Simulation summary

MgFe2PdO6 in R3
functional: DFT (r2SCAN)
unit cell volume (hexagonal axes): 307.5 Å³
number of formula units Z: 3
volume per atom: 10.25 Å³

MoCoSi in Pnma, orthorhombic
functional: DFT-PBEsol
unit cell volume: 147.2 Å³
number of atoms in the cell: 12
volume per atom: 12.27 Å³